Calculated properties

crystal & symmetry & method & remark & result \\
\hline
Sc2O3 (scandium(III) oxide) & C2/m & rigid-ion Morse (force field) & - & volume of the unit cell (Z = 4) 243.7 Å³ \\
Sr3As2 (tristrontium diarsenide) & P-3m1 & hybrid DFT (HSE06) & doubtful: it relaxed to a cell whose proportions differ from the given one's by over 8% & volume of the unit cell 168.6 Å³; number of formula units Z 1 \\